{"formula": "orthorhombic Ba3Pd9Sn2 intermetallic", "sg": "Immm, no. 71", "xc": "r2SCAN", "average interband ε₂ between 800 and 2500 nm": 31}
{"formula": "HfRuTe", "sg": "F-43m", "case": "at 600 K", "xc": "r2SCAN", "frequency ω at which the normalized cumulative κ_L reaches 50% [1/cm]": 78, "frequency ω at which the normalized cumulative κ_L reaches 90% [1/cm]": 151}
{"formula": "hexagonal V3GeN2", "sg": "P63/mmc, no. 194", "case": "at the lattice parameters of Ti3GeN2", "xc": "r2SCAN", "remark": "doubtful", "average nearest-neighbor distance ⟨d_NN⟩ [Å]": 2.175, "mean distance between the V site and its first-shell neighbors [Å]": 2.088}
{"formula": "monoclinic WYSrBaO6", "sg": "P2, no. 3", "xc": "HSE06", "largest sphere-integrated W moment magnitude [Bohr magnetons]": 0.41}
{"formula": "tetragonal lanthanum zinc silicide (LaZn3Si)", "sg": "P4mm, no. 99", "xc": "PBEsol", "remark": "without LO-TO splitting", "top zone-centre optical mode [1/cm]": 313}
{"formula": "amorphous Ta51Si19Al15Ti15 oxide", "xc": "r2SCAN+rVV10", "remark": "a learned potential made the glass; this method failed its lab check; its conductivities tend to be low", "Allen–Feldman thermal conductivity κ_AF at T = 600 K [W m⁻¹ K⁻¹]": 0.852}
{"formula": "monoclinic francium zinc bromide (FrZnBr3)", "sg": "C2/m, no. 12", "xc": "r2SCAN+rVV10", "ΔH_f [eV atom⁻¹]": -1.46}
{"formula": "Rb2Mg2Si2O7", "sg": "P-31m", "xc": "r2SCAN", "bulk modulus B [GPa]": 120}